Simulation summary

1. HfSiS (P4/nmm, No. 129): optB88-vdW volume of the unit cell 100.4 Å³, number of formula units Z 2
2. AuInSb2 (P3m1, No. 156): PET-OMat-S (machine-learned potential) unit cell volume (Z = 1) 132.3 Å³